First-principles data

## BiScO4 (P-421m, No. 113)
r2SCAN+rVV10 results
computed minimum direct band gap: 0.92 eV

## AgAlTe2 (Pmn21, No. 31)
rev-vdW-DF2 results
ΔE_f: -0.33 eV atom⁻¹

## V2Cr2Al5 (Immm, No. 71), +1% biaxial strain in the (001) plane
PBEsol+DMFT results
computed bandgap: 0.00 eV

## CuTe (001)/InP (110) interface
r2SCAN+rVV10 results
remark: this method failed a lab check: work of separation
separation work: 0.245 J m-2

## Fm-3m NaI(110) on I-42m Ag2ZnSnS4(110)
r2SCAN+rVV10 results
separation work: 0.51 J m-2
minimum interfacial distance: 2.64 Å
interface dipole potential step ΔV: -0.96 eV

## Ag2GeO3 (P212121, No. 19)
DFT-r2SCAN results
√⟨u²⟩ per Cartesian component for Ag at 298 K: 0.125 Å
√⟨u²⟩ per Cartesian component for Ge at 298 K: 0.096 Å
√⟨u²⟩ per Cartesian component for O at 298 K: 0.119 Å

## Bi2RuFeO6 (P4/mmm, No. 123)
DFT-HSE06 results
highest spin magnetic moment among all atomic sites: 4.158 μB

## BaPb2Br5Cl (Cm, No. 8)
SCAN+rVV10 results
remark: doubtful: it includes the strain energy of another functional's geometry
ΔE_f: -1.67 eV atom⁻¹

## CuPdCl6 (C2/m, No. 12)
r2SCAN+U+rVV10 results
mean-field critical temperature: 33 K
Weiss temperature: -33 K
energy span of the magnon dispersion: 17 meV
speed of the fastest magnons: 18 km s⁻¹

## KTlCd2Cl6 (C2/c, No. 15)
r2SCAN+rVV10 results
zz component of the Cd electric-field-gradient tensor in its principal axis system: -9.35 ×10²¹ V/m²
asymmetry parameter of the electric field gradient at Cd: 0.82

## Y2Bi2O (C2/m, No. 12)
r2SCAN+rVV10 results
plasma frequency: 2.46 eV
RMS Fermi velocity: 5.37 ×10⁵ m/s
ρ_0 × λ: 46.6 ×10⁻¹⁶ Ω m²
ħω_p,min: 1.17 eV
ω_p,max: 3.08 eV
product of resistivity and electron mean free path along the most favourable axis: 32.7 ×10⁻¹⁶ Ω m²

## α-quartz SiO2 (P3221), C on O's site next to Ga on Si's site
DFT-HSE06 results
remark: C_O–Ga_Si(-3) may not be converged; C_O–Ga_Si can rearrange into a lower defect
E_b (Fermi level at the conduction band minimum, > 0 is attractive): -1.43 eV

## Fr2NaBiBr6 (Fm-3m, No. 225), (110) facet
DFT-r2SCAN results
surface energy per unit area: 0.16 J m-2

## MgCuAu2 (P4/mmm, No. 123)
DFT-r2SCAN results
plasma frequency: 7.86 eV
RMS Fermi velocity: 11.9 ×10⁵ m/s
ρ_0 × λ: 9.91 ×10⁻¹⁶ Ω m²
ħω_p,min: 7.70 eV
ω_p,max: 8.18 eV
product of resistivity and electron mean free path along the most favourable axis: 9.40 ×10⁻¹⁶ Ω m²

## TlUOBr4 (C2/m, No. 12)
r2SCAN+rVV10 results
electron occupation of the 6s subshell per thallium atom: 2.0
occupied Tl 6s band center relative to the valence band maximum: -3.48 eV
electron occupation of the 6p subshell per thallium atom: 0.6
occupied Tl 6p band center relative to the valence band maximum: -2.29 eV
electron occupation of the 6d subshell per uranium atom: 1.8
occupied U 6d band center relative to the valence band maximum: -3.34 eV

## C4H16I4N2O2Sn (P21/c, No. 14)
r2SCAN+rVV10 results
remark: has imaginary modes; without LO-TO splitting
ω_max(Γ): 3626 cm-1

## cubic Cs2AgBiCl6
HSE06+D3 results
ΔE_f: -1.56 eV atom⁻¹

## δ′-Ti2N (I41/amd, No. 141)
isotropic Eliashberg theory in r2SCAN results
isotropic Eliashberg T_c: 0.0 K

## CaIrAl2 (Cmcm)
DFT-r2SCAN results
density of states at the Fermi level: 0.43 per eV per atom

## ScNb2Al4 (I4/mmm), (101) surface, ending in 2 Al over Nb
DFT-r2SCAN results
surface energy per unit area: 1.92 J m-2

## ZrNb2Si3Ge3 (C2, No. 5)
r2SCAN+SOC results
ΔE_f: -0.44 eV atom⁻¹

## Hf2ZrO (Cc, No. 9)
DFT-r2SCAN results
ρ_calc: 11.10 g/cm3
decomposition energy ΔE_d (compound minus competing phases): 1 meV per atom
total DOS at the Fermi energy: 0.27 per eV per atom

## Cs2RbLaBr6 (P21/c)
DFT-HSE06 results
computed bandgap: 5.86 eV

## interface of Al0.3125Ga0.6875As0.1875Sb0.8125 with MgSTe (56.25% Te) (substrate: GaSb(110))
HSE06 + spin-orbit coupling results
remark: this method failed a lab check: barrier for electrons
conduction band step from Al0.3125Ga0.6875As0.1875Sb0.8125 to MgS0.4375Te0.5625: 0.446 eV

## CoNi4 (I4/mmm, No. 139), on the lattice of RhNi4
TASK results
mean density of states in a window of roughly ±0.2 eV centred on E_F: 1.300 states/eV per atom
spin polarization near the Fermi level: -80.10 %
highest spin magnetic moment among all atomic sites: 2.041 μB

## Zn2AlO2(AsO4) (Cmcm)
r2SCAN+rVV10 results
ΔE_f: -2.02 eV atom⁻¹

## ZrCoAl (P-62m, No. 189)
DFT-r2SCAN results
shortest Co–Al distance: 2.44 Å
shortest Zr–Co distance: 2.70 Å

## CaPt2GaGe (P4/nmm, No. 129)
DFT-r2SCAN results
reflectivity at 450 nm: 45 %
reflectivity at 550 nm: 60 %
reflectivity at 633 nm: 68 %
reflectivity at 650 nm: 68 %

## Sc3Ni6P5 (Pmmn, No. 59)
DFT-r2SCAN results
average volume per atom: 13.1 Å^3/atom

## BeOsGe (I4mm, No. 107)
DFT-PBEsol results
lowest Γ-point phonon frequency excluding acoustic modes (imaginary reported as negative): 179.5 cm-1
average electronic part of the relative permittivity: 18.05
orientationally averaged refractive index in the long-wavelength limit: 4.248

## Al2CS (I-42d), S vacancy
r2SCAN with HSE06 band edges results
remark: further charges may be stable
ZPL position for hole capture by a center of charge +1: 1.41 eV
relaxation energy E_rel (hole capture, initial charge +1): 0.63 eV
mean phonon energy of the q → q + 1 hole-capture transition with q = +1: 42 meV
lower bound on the HR factor for hole capture at charge +1: 15.1
classical barrier for nonradiative hole capture in charge state +1: 0.24 eV
emission peak energy for radiative hole capture in charge state +1: 0.78 eV

## VNi12As3 (P4/mmm, No. 123)
r2SCAN + spin-orbit coupling results
magnetocrystalline anisotropy constant: 0.23 MJ/m³
magnetic anisotropy energy (MAE): 0.031 meV per magnetic atom
μ₀H_K: 2.7 T
dimensionless magnetic hardness (κ): 2.50
theoretical limit of the magnetic energy product (BH)_max: 9 kJ/m³
total spin magnetisation (μ₀M_spin): 0.21 T